Simulation summary

Q: What does r2SCAN meta-GGA give for LiSi3B (Pnma)?
A: The magnetic moment is 0.00 μB/atom.

Task: estimate the r2SCAN meta-GGA result for γ′-WCo3.
Answer: magnetic moment 0.26 μB/atom

Q: What does r2SCAN meta-GGA give for cobalt phosphosulfide (CoPS) (Pbca)?
A: The magnetic moment is 0.00 μB/atom.

Task: estimate the r2SCAN+U+rVV10 result for Ca5MnBr12 (C2/m).
Answer: magnetic moment 0.28 μB/atom

Q: What does r2SCAN+rVV10 give for CoSc2Se4 (Fd-3m)?
A: The magnetic moment is 0.00 μB/atom.

Task: estimate the r2SCAN+SOC result for CdCl2-type cobalt chloride.
Answer: magnetic moment 1.00 μB/atom

Q: What does r2SCAN meta-GGA give for Ba6Ag2In (Immm)?
A: The magnetic moment is 0.01 μB/atom.

Q: What does vdW-DF-C09 give for BaIrGeO6 (P312) (+2% (0001) biaxial strain)?
A: The magnetic moment is 0.18 μB/atom.

Q: What does r2SCAN meta-GGA give for MgHfCu2 (P4/mmm)?
A: The magnetic moment is 0.08 μB/atom.

Task: estimate the r2SCAN+rVV10 result for Na2Ni2NpTe4 (C2/m).
Answer: magnetic moment 0.16 μB/atom

Q: What does r2SCAN meta-GGA give for SrLaCuGaO5 (Cc)?
A: The magnetic moment is 0.00 μB/atom.

Q: What does r2SCAN+rVV10 give for CuCd3Br8 (C2/m)?
A: The magnetic moment is 0.00 μB/atom.